Simulation summary

Crystal  Symmetry  Functional  Result
Y4TeS3  P63/mmc, #194  DFT-r2SCAN  mean atoms-in-molecules (AIM) charge on Y 1.69 e; mean atoms-in-molecules (AIM) charge on Te -1.46 e; mean atoms-in-molecules (AIM) charge on S -1.76 e
Tl2PbGeS4  P21/c, #14  r²SCAN+rVV10  mean atoms-in-molecules (AIM) charge on Tl 0.62 e; mean atoms-in-molecules (AIM) charge on Pb 1.08 e; mean atoms-in-molecules (AIM) charge on Ge 1.40 e; mean atoms-in-molecules (AIM) charge on S -0.93 e
La2Pt4AgSi3  P-4m2  DFT-r2SCAN  mean atoms-in-molecules (AIM) charge on La 1.69 e; mean atoms-in-molecules (AIM) charge on Pt -1.35 e; mean atoms-in-molecules (AIM) charge on Ag -0.07 e; mean atoms-in-molecules (AIM) charge on Si 0.70 e
alpha-PrB3O6  -  DFT-r2SCAN  mean atoms-in-molecules (AIM) charge on Pr 2.36 e; mean atoms-in-molecules (AIM) charge on B 2.44 e; mean atoms-in-molecules (AIM) charge on O -1.61 e
Zn2CoF6  C2/c, #15  r²SCAN+U  mean atoms-in-molecules (AIM) charge on Zn 1.53 e; mean atoms-in-molecules (AIM) charge on Co 1.56 e; mean atoms-in-molecules (AIM) charge on F -0.77 e
V3Mo2Cr2  C2/m, #12  DFT-r2SCAN  mean atoms-in-molecules (AIM) charge on V 0.41 e; mean atoms-in-molecules (AIM) charge on Mo -0.41 e; mean atoms-in-molecules (AIM) charge on Cr -0.20 e
BaAu4Sn6  P-6m2  DFT-r2SCAN  mean atoms-in-molecules (AIM) charge on Ba 1.33 e; mean atoms-in-molecules (AIM) charge on Au -0.91 e; mean atoms-in-molecules (AIM) charge on Sn 0.39 e
C14H9LaN2O10  P-1, #2  r²SCAN+rVV10  mean atoms-in-molecules (AIM) charge on N -1.31 e; mean atoms-in-molecules (AIM) charge on H 0.42 e; mean atoms-in-molecules (AIM) charge on La 2.32 e; mean atoms-in-molecules (AIM) charge on C 0.65 e; mean atoms-in-molecules (AIM) charge on O -1.26 e
Ca2Ir2Cu  Immm, #71  DFT-r2SCAN  mean atoms-in-molecules (AIM) charge on Ca 1.36 e; mean atoms-in-molecules (AIM) charge on Ir -1.26 e; mean atoms-in-molecules (AIM) charge on Cu -0.21 e
Pd2Pt3Cu  C2/c  DFT-r2SCAN  mean atoms-in-molecules (AIM) charge on Pd 0.05 e; mean atoms-in-molecules (AIM) charge on Pt -0.16 e; mean atoms-in-molecules (AIM) charge on Cu 0.39 e
Rb2PtI4  I4/mmm  r²SCAN+rVV10  mean atoms-in-molecules (AIM) charge on Rb 0.83 e; mean atoms-in-molecules (AIM) charge on Pt -0.04 e; mean atoms-in-molecules (AIM) charge on I -0.41 e
ZnNiGaO4  C2/c, #15  r²SCAN+U  mean atoms-in-molecules (AIM) charge on Zn 1.35 e; mean atoms-in-molecules (AIM) charge on Ni 1.46 e; mean atoms-in-molecules (AIM) charge on Ga 1.99 e; mean atoms-in-molecules (AIM) charge on O -1.20 e
BaF2  P-62m, #189  DFT-r2SCAN  mean atoms-in-molecules (AIM) charge on Ba 1.71 e; mean atoms-in-molecules (AIM) charge on F -0.85 e
C16H32N4O8S2  P-1  r²SCAN+rVV10  mean atoms-in-molecules (AIM) charge on C 0.05 e; mean atoms-in-molecules (AIM) charge on H 0.25 e; mean atoms-in-molecules (AIM) charge on O -1.38 e; mean atoms-in-molecules (AIM) charge on N -1.16 e; mean atoms-in-molecules (AIM) charge on S 3.40 e
RbTlCaBr6  P-31c, #163  r²SCAN+rVV10  mean atoms-in-molecules (AIM) charge on Rb 0.86 e; mean atoms-in-molecules (AIM) charge on Tl 1.18 e; mean atoms-in-molecules (AIM) charge on Ca 1.56 e; mean atoms-in-molecules (AIM) charge on Br -0.60 e
Rb2NaAlP2  Ibam, #72  r²SCAN+rVV10  mean atoms-in-molecules (AIM) charge on Rb 0.73 e; mean atoms-in-molecules (AIM) charge on Na 0.79 e; mean atoms-in-molecules (AIM) charge on Al 2.08 e; mean atoms-in-molecules (AIM) charge on P -2.17 e
Pb(N3)Br  Pnma, #62  DFT-r2SCAN  mean atoms-in-molecules (AIM) charge on Pb 1.35 e; mean atoms-in-molecules (AIM) charge on N -0.25 e; mean atoms-in-molecules (AIM) charge on Br -0.60 e
La3CeO6  R-3, #148  r²SCAN+U  mean atoms-in-molecules (AIM) charge on La 2.10 e; mean atoms-in-molecules (AIM) charge on Ce 2.07 e; mean atoms-in-molecules (AIM) charge on O -1.40 e
Zr6FeSb2  P-62m, #189  DFT-r2SCAN  mean atoms-in-molecules (AIM) charge on Zr 0.97 e; mean atoms-in-molecules (AIM) charge on Fe -2.13 e; mean atoms-in-molecules (AIM) charge on Sb -1.84 e
C14H10CuI2O5  P-1  r²SCAN+rVV10  mean atoms-in-molecules (AIM) charge on Cu 1.22 e; mean atoms-in-molecules (AIM) charge on H 0.18 e; mean atoms-in-molecules (AIM) charge on C 0.19 e; mean atoms-in-molecules (AIM) charge on O -1.21 e; mean atoms-in-molecules (AIM) charge on I 0.16 e
CaMgZn  Cmcm, #63  DFT-r2SCAN  mean atoms-in-molecules (AIM) charge on Ca 1.30 e; mean atoms-in-molecules (AIM) charge on Mg 0.97 e; mean atoms-in-molecules (AIM) charge on Zn -2.28 e
Mg2Co2Ge  P4/mbm, #127  DFT-r2SCAN  mean atoms-in-molecules (AIM) charge on Mg 1.55 e; mean atoms-in-molecules (AIM) charge on Co -1.15 e; mean atoms-in-molecules (AIM) charge on Ge -0.81 e
K3Rh2Cl9  P63/mmc, #194  r²SCAN+rVV10  mean atoms-in-molecules (AIM) charge on K 0.88 e; mean atoms-in-molecules (AIM) charge on Rh 0.98 e; mean atoms-in-molecules (AIM) charge on Cl -0.51 e
antiperovskite Co3CuN  -  DFT-r2SCAN  mean atoms-in-molecules (AIM) charge on Co 0.51 e; mean atoms-in-molecules (AIM) charge on Cu -0.11 e; mean atoms-in-molecules (AIM) charge on N -1.42 e
K2Tl3Cl5  C2/m, #12  r²SCAN+rVV10  mean atoms-in-molecules (AIM) charge on K 0.86 e; mean atoms-in-molecules (AIM) charge on Tl 0.70 e; mean atoms-in-molecules (AIM) charge on Cl -0.77 e
Ti3V13  Amm2  DFT-r2SCAN  mean atoms-in-molecules (AIM) charge on Ti 0.73 e; mean atoms-in-molecules (AIM) charge on V -0.17 e
SrLa2Pt9  R-3m, #166  DFT-r2SCAN  mean atoms-in-molecules (AIM) charge on Sr 1.44 e; mean atoms-in-molecules (AIM) charge on La 1.62 e; mean atoms-in-molecules (AIM) charge on Pt -0.52 e
Y2TiAlN  P4/mmm  DFT-r2SCAN  mean atoms-in-molecules (AIM) charge on Y 1.52 e; mean atoms-in-molecules (AIM) charge on Ti 0.86 e; mean atoms-in-molecules (AIM) charge on Al -1.87 e; mean atoms-in-molecules (AIM) charge on N -2.02 e
CaMgIr4  F-43m  DFT-r2SCAN  mean atoms-in-molecules (AIM) charge on Ca 1.37 e; mean atoms-in-molecules (AIM) charge on Mg 1.65 e; mean atoms-in-molecules (AIM) charge on Ir -0.76 e
Rb3Ce2ScS6  C2/m  r²SCAN+rVV10  mean atoms-in-molecules (AIM) charge on Rb 0.80 e; mean atoms-in-molecules (AIM) charge on Ce 1.88 e; mean atoms-in-molecules (AIM) charge on Sc 1.91 e; mean atoms-in-molecules (AIM) charge on S -1.34 e
RuRh2In4  I4/mmm  DFT-r2SCAN  mean atoms-in-molecules (AIM) charge on Ru -0.68 e; mean atoms-in-molecules (AIM) charge on Rh -0.76 e; mean atoms-in-molecules (AIM) charge on In 0.55 e
LaTaN3  C2/m  DFT-r2SCAN  mean atoms-in-molecules (AIM) charge on La 1.97 e; mean atoms-in-molecules (AIM) charge on Ta 2.53 e; mean atoms-in-molecules (AIM) charge on N -1.50 e